At the r²SCAN+rVV10 level, Be1 Hf1 Tl1 (Cmcm) shows a unit cell volume of 215.6 Å³, a number of atoms in the cell of 12 and a volume per atom of 17.97 Å³.

According to rVV10, gamma-InSe has a unit cell volume (hexagonal axes, Z = 6) of 369.5 Å³.

At the rVV10 level, C3 Ge2 Si4 Ta1 (P3m1) shows a unit cell volume (Z = 1) of 147.1 Å³.

At the PET-OMat-S (machine-learned potential) level, Ag1 Cl3 Sn1 (R-3) shows a unit cell volume (hexagonal axes, 30 atoms) of 856.4 Å³.

According to r2SCAN meta-GGA, C15 HfZn2 (Fd-3m) has a unit cell volume of 385.9 Å³, a number of formula units Z of 8 and a volume per atom of 16.08 Å³.

At the PBE+D3(BJ) level, Mg1 O4 Sn2 Zn1 (P4mm) shows a unit cell volume of 116.9 Å³, a number of formula units Z of 1 and a volume per atom of 14.61 Å³.

At the PBE+D3(BJ) level, ordered Bi2Te0.5S1.5Se (P2/m) shows a unit cell volume of 277.4 Å³, a number of atoms in the cell of 10 and a volume per atom of 27.74 Å³.

According to CHGNet 0.3.0 (machine-learned potential), Ga1 In3 P4 (P-43m) has a unit cell volume of 196.0 Å³ and a number of formula units Z of 1.

At the MACE-MPA-0 (machine-learned potential) level, Ca1 Cd1 Mg3 O5 (Imm2) shows a unit cell volume (Z = 2) of 229.1 Å³.

According to DFT (PBEsol), Be2 Bi1 Sb3 Si2 (C2) has a unit cell volume (Z = 2) of 396.0 Å³ and a volume per atom of 24.75 Å³.

According to MACE-MPA-0 (machine-learned potential), Mg1 Rh2 Si1 (Fm-3m) has a unit cell volume (Z = 4) of 216.8 Å³.

According to r2SCAN meta-GGA, P2 Ru2 Sr1 (I4/mmm) has a unit cell volume of 184.3 Å³ and a number of atoms in the cell of 10.

According to PET-OMat-S (machine-learned potential), Cu1 Nb1 Rh1 (I4mm) has a unit cell volume (Z = 2) of 89.40 Å³.

According to PET-OMat-S (machine-learned potential), Ba1 Cu2 Sn2 (P4/nmm) has a unit cell volume of 240.4 Å³ and a number of formula units Z of 2.

According to r²SCAN+D4, SiHF3 (C2/m) has a unit cell volume of 287.8 Å³ and a number of atoms in the cell of 20.

According to HSE06 hybrid DFT, As4 Ba3 Ca3 P2 (R32) has a unit cell volume (hexagonal axes, 36 atoms) of 1104 Å³.